| crystal | symmetry | method | remark | result |
|---|---|---|---|---|
| orthorhombic La₃GaGe₃ | Imm2 | r²SCAN | - | unit cell volume 357.7 Å³; number of atoms in the cell 14 |
| rhombohedral MnRuF₆ | R3̄ | r2SCAN+U | - | unit cell volume (hexagonal axes, Z = 3) 316.8 Å³ |
| monoclinic K₃AlGe₂Ta₄O₁₇ | C2/m | r²SCAN | - | unit cell volume 620.5 Å³; number of atoms in the cell 54; volume per atom 11.49 Å³ |
| cubic K₃TlF₄ | Pm3̄m | LDA | - | unit cell volume (Z = 1) 145.3 Å³; volume per atom 18.16 Å³ |
| tetragonal CdZn₄STe₄ | I4̄ | r²SCAN | - | unit cell volume 552.7 Å³; number of formula units Z 2 |
| Ba4Ni | Pm-3m | HISS | - | unit cell volume 261.8 Å³; number of formula units Z 1 |
| trigonal LuVBi₂ | P3̄m1 | r2SCAN+rVV10 | - | unit cell volume 105.8 Å³; number of atoms in the cell 4 |
| tetragonal La₂Ni₃MnPb₄ | P4̄m2 | GGA-PBEsol | not the ground state | unit cell volume (10 atoms) 216.5 Å³; volume per atom 21.65 Å³ |